formula & symmetry & method & density of states at the Fermi level with spin-orbit coupling [per eV per atom] \\
\hline
monoclinic AgAu2Sn8 & C2/m & DFT-r2SCAN & 0.42 \\
hexagonal Hf6RhSb2 & P-62m & DFT-r2SCAN & 0.51 \\
orthorhombic Au3Sb & Pnma & DFT-r2SCAN & 0.33 \\
hexagonal Hf3Ir2AuAl3 & P-62m & DFT-r2SCAN & 0.18 \\